{"formula": "Bi2O2S", "sg": "P-3", "xc": "a learned potential, harmonic, on a structure that the potential relaxed and DFT didn't", "ω_upper/ω_lower of the lowest phonon gap (MLIP, 1 if none)": 1.18, "ZPE (MLIP) [meV per atom]": 39.5, "harmonic lattice entropy at 298 K from ML force field phonons [J/(mol K)]": 166.5}
{"formula": "KCuS", "sg": "Pnma", "xc": "PBEsol, harmonic", "upper bound over lower bound of the lowest phononic bandgap from DFT-PBEsol (taken as 1 without a gap)": 1.41, "E_ZPE from PBEsol phonons [meV per atom]": 29.5, "PBEsol vibrational entropy S_vib at 298 K [J/(mol K)]": 116.4}
{"formula": "ordered InP0.5Sb0.5", "sg": "R3m", "xc": "PET-OMAD-S (machine-learned potential)", "frequency of the lowest Γ-point optical mode (negative values denote imaginary frequencies) [cm-1]": 39.94, "average linear CTE at 300 K [ppm/K]": 7.425, "heat-capacity-weighted average of the mode Grüneisen parameters at 300 K": 0.843, "CP(T = 300 K) [J/(mol K)]": 47.38, "entropy (298.15 K) [J/(mol K)]": 77.52}
{"formula": "Pa3Ir3Sb4", "sg": "I-43d", "case": "element: Sb", "xc": "r2SCAN+rVV10, harmonic, at constant volume", "harmonic vibrational heat capacity at 298 K calculated with r2SCAN [J/(mol K)]": 242}
{"formula": "InAl2P2Sb", "sg": "I-4m2", "xc": "GGA-PBEsol", "frequency of the lowest Γ-point optical mode (negative values denote imaginary frequencies) [cm-1]": 66.26, "average linear CTE at 300 K [ppm/K]": 3.828, "heat-capacity-weighted average of the mode Grüneisen parameters at 300 K": 0.520, "CP(T = 300 K) [J/(mol K)]": 133.02, "entropy (298.15 K) [J/(mol K)]": 174.42}
{"formula": "DyTaN2", "sg": "P6_3/mmc", "xc": "PET-OMat, quasi-harmonic to first order, at constant pressure (on a structure that the potential relaxed and DFT didn't)", "constant-pressure heat capacity at 300 K from a machine-learning potential [J/(mol K)]": 78.8}
{"formula": "w-BN", "sg": "P63mc", "xc": "GGA-PBEsol", "frequency of the lowest Γ-point optical mode (negative values denote imaginary frequencies) [cm-1]": 468.1, "average linear CTE at 300 K [ppm/K]": 1.642, "CTE perpendicular to c at 300 K [ppm/K]": 1.627, "linear thermal expansion coefficient parallel to the c axis at 300 K [ppm/K]": 1.673, "heat-capacity-weighted average of the mode Grüneisen parameters at 300 K": 0.828, "CP(T = 300 K) [J/(mol K)]": 16.348, "experimental value": "linear thermal expansion coefficient 2.7 10⁻⁶/K (wurtzite (w-BN)), linear thermal expansion coefficient 2.3 10⁻⁶/K (wurtzite, in the basal plane, 300 K), linear thermal expansion coefficient 2.7 10⁻⁶/K (wurtzite, along c, 300 K), heat capacity 16.45 J/(mol K) (w-BN, wurtzite, 298.15 K, adiabatic calorimetry)"}
{"formula": "PdPtI4", "sg": "R-3", "xc": "r2SCAN+rVV10, harmonic", "edge wavenumber ratio ν_high/ν_low for the first gap in the r2SCAN lattice vibration spectrum (1 in the absence of a gap)": 1.07, "phonon zero-point energy computed with the r2SCAN functional [meV per atom]": 19.5, "lattice vibrational entropy (r2SCAN, T = 298 K) [J/(mol K)]": 278.4}